Calculated properties

Calculations on Cu with GFN1-xTB (tight binding) yield a volume of the unit cell of 55.96 Å³, a number of atoms in the cell of 4 and a volume per atom of 13.99 Å³. With r2SCAN+rVV10, we obtain for hexagonal SrMg2N2 in P63/mmc a volume of the conventional unit cell of 141.8 Å³ and a number of atoms in the cell of 10. With r2SCAN+D4, we obtain for MoSeS in P-3m1 a cell volume V of 117.9 Å³ and a number of atoms in the cell of 6. Calculations on orthorhombic AgTaPt2 in Pmm2 with DFT (PBEsol) yield a volume of the unit cell of 63.20 Å³, a number of formula units Z of 1 and a volume per atom of 15.80 Å³.